First-principles data

Task: estimate the the Bethe-Salpeter equation for an X-ray absorption spectrum (on r²SCAN's bands) result for N3TaZn2 in Cmc21 (remark: at one of N's 2 sites).
Answer: σ_abs at the first N K-edge XAS peak (BSE) 1.99 Mb